Computed values

AuGeP₂ (space group I4̄2d, tetragonal); DFT-r2SCAN; absorption of a small sphere in water (400 to 700 nm): 14 μm²/μm³; absorption of a small sphere in water (700 to 1350 nm): 11 μm²/μm³
Cd₂SeTe₂Zn (space group Cmc2₁, orthorhombic), fluorine on the selenium site; r2SCAN+rVV10 with HSE06 band edges; zero phonon line (electron capture at charge 0): 0.93 eV; relaxation energy (electron capture at charge 0): 1.30 eV
Au₂SSe (space group Cm, monoclinic); r2SCAN+rVV10; rms displacement at 298 K (Au, a): 0.137 Å; rms displacement at 298 K (Au, b): 0.121 Å; rms displacement at 298 K (Au, c): 0.109 Å; rms displacement at 298 K (Se, a): 0.129 Å; rms displacement at 298 K (Se, b): 0.104 Å; rms displacement at 298 K (Se, c): 0.118 Å
RbNpWO6 (space group Imma); r2SCAN+U; nearest neighbours (W–O): 1.91 Å; nearest neighbours (Np–O): 2.10 Å; nearest neighbours (Rb–O): 3.28 Å
AgIrS₂ (silver iridium sulfide) (space group P2₁/m, monoclinic); r2SCAN + spin-orbit coupling (remark: The undoped crystal's own electrons and holes change the coefficient by 10 μV/K or more up to 10¹⁸ per cm³ at 900 K, and the second set's often at heavier doping and lower temperature too. Those values hang on the gap, and on giving electrons and holes the same relaxation time. r2SCAN usually makes a gap too narrow. HSE06 gives these bands a gap of 1.82 eV); undoped conductivity over relaxation time (600 K): 0.00065 ×10¹⁸ per Ω m s; undoped conductivity over relaxation time (900 K): 0.036 ×10¹⁸ per Ω m s
RbK₂HgF₆ (rubidium potassium mercury fluoride) (space group P2₁/c, monoclinic); DFT-r2SCAN; electrons per atom (filled shells, F 2p): 5.7; band centre from the valence band top (filled shells, F 2p): -2.09 eV
intermetallic NiPtCuIn (space group F4̄3m, cubic); DFT-r2SCAN; states at Fermi level with spin-orbit coupling: 0.54 per eV per atom
4H-silicon carbide, migration of the Sn_Si–V_Si pair, q = 0, unpaired electrons: 2; DFT-HSE06 (remark: this method missed its lab check); migration barrier (within the (0 0 1) plane): 6.29 eV
SrCaAs₂ (strontium calcium arsenide) (space group P6̄2m, hexagonal); r2SCAN + spin-orbit coupling; r2SCAN gap with the coupling: 0.27 eV
a-Ta₄₆Ti₄₄Ni₁₀; DFT-r2SCAN (remark: a learned potential made the glass; some cells are partly ordered; this method failed its lab check); total thermal conductivity (100 K): 1.95 W/(m K); total thermal conductivity (150 K): 2.79 W/(m K); total thermal conductivity (200 K): 3.61 W/(m K); total thermal conductivity (250 K): 4.42 W/(m K); total thermal conductivity (400 K): 6.85 W/(m K); total thermal conductivity (500 K): 8.48 W/(m K)
AcC₃N₆Y (space group R3, rhombohedral); r2SCAN shifted to the HSE06 gap; refractive index at 589 nm (across c): 1.73; refractive index at 589 nm (along c): 2.24
In3VO7 (space group R3m), -1% biaxial strain in the (0001) plane; rVV10; theoretical smallest direct gap: 2.584 eV